Computed values

triclinic Ga2In2ZnAs4Te (P1, No. 1) | r²SCAN+rVV10 | volume of the unit cell (Z = 1): 257.8 Å³
tetragonal Fe2NbTi3 (P4/mmm, No. 123) | DFT-PBEsol | volume of the unit cell (Z = 1): 83.66 Å³
rhombohedral TiHf2CaN4 (R-3m, No. 166) | DFT-r2SCAN | volume of the unit cell (hexagonal axes): 281.3 Å³ | number of atoms in the cell: 24 | volume per atom: 11.72 Å³
La2GeMoN4 (P-6m2) | DFT-PBEsol | volume of the unit cell (8 atoms): 110.7 Å³
orthorhombic CdLaCsSe3 (Cmcm, No. 63) | r²SCAN+rVV10 | volume of the unit cell: 803.3 Å³ | number of atoms in the cell: 24
triclinic C32H34N2O2Se2 (P-1, No. 2) | r²SCAN+rVV10 | volume of the unit cell (Z = 1): 644.4 Å³ | volume per atom: 8.950 Å³
orthorhombic SnHfSiGeO8 (Cmm2, No. 35) | DFT-PBEsol | volume of the unit cell (Z = 2): 250.5 Å³ | volume per atom: 10.44 Å³
rhombohedral Ni4La3O12 (R-3c, No. 167) | DFT-r2SCAN | volume of the unit cell (hexagonal axes, 114 atoms): 1301 Å³ | volume per atom: 11.41 Å³
monoclinic C18H14BrNO (P21, No. 4) | r²SCAN+rVV10 | volume of the unit cell: 686.7 Å³ | number of atoms in the cell: 70
VWS3Se (R3m) | rev-vdW-DF2 | volume of the unit cell (hexagonal axes, 18 atoms): 326.2 Å³ | volume per atom: 18.12 Å³
tetragonal AuCs2H5 (I4mm, No. 107) | PBEsol+D4 | volume of the unit cell (16 atoms): 343.1 Å³ | volume per atom: 21.44 Å³
rhombohedral Ga6NP4As (R3, No. 146) | DFT-HSE06 | volume of the unit cell (hexagonal axes): 680.9 Å³ | number of formula units Z: 3 | volume per atom: 18.91 Å³
Ca3Zn4 (Immm) | BEEF-vdW | volume of the unit cell (Z = 2): 356.6 Å³ | volume per atom: 25.47 Å³
KNaTa2O6 (P4/mmm) | DFT-PBEsol | volume of the unit cell (10 atoms): 124.7 Å³ | volume per atom: 12.47 Å³
HfPdZn4 (P4/mmm) | PET-OMAD-S (machine-learned potential) | volume of the unit cell: 89.42 Å³ | number of formula units Z: 1 | volume per atom: 14.90 Å³
Na2O (Fd-3m) | DFT-HSE06 | volume of the unit cell (24 atoms): 977.8 Å³ | volume per atom: 40.74 Å³
rhombohedral CoCuLa2O6 (R-3, No. 148) | DFT-r2SCAN | volume of the unit cell (hexagonal axes): 341.4 Å³ | number of formula units Z: 3
rhombohedral KAlC2O6 (R-3, No. 148) | DFT-r2SCAN | volume of the unit cell (hexagonal axes): 341.4 Å³ | number of atoms in the cell: 30 | volume per atom: 11.38 Å³
hexagonal InZnTi4C2 (P-6m2, No. 187) | DFT-r2SCAN | volume of the unit cell (8 atoms): 115.0 Å³ | volume per atom: 14.37 Å³
orthorhombic TaLaON2 (Ima2, No. 46) | r²SCAN+D4 | volume of the unit cell (20 atoms): 265.2 Å³
CdTiGeO5 (C2/c) | DFT-r2SCAN | volume of the unit cell: 382.1 Å³ | number of formula units Z: 4 | volume per atom: 11.94 Å³
Bi2Ge3O9 (P63/m) | r²SCAN+D4 | volume of the unit cell: 413.8 Å³ | number of atoms in the cell: 28
cubic NpTe (Fm-3m, No. 225) | DFT-r2SCAN | volume of the unit cell: 251.4 Å³ | number of atoms in the cell: 8
MnGe4Te5 (Cm) | DFT-r2SCAN | volume of the unit cell (Z = 2): 539.8 Å³